Crystal	Symmetry	Case	Theory	Frequency of the lowest Γ-point optical mode (negative values denote imaginary frequencies) [cm^-1]
monoclinic CdHgSeTe	Pm	+1.6% strain applied along the [001] axis	DFT (PBEsol)	22.04
SrSb3	C2/m	-	r2SCAN meta-GGA	24.84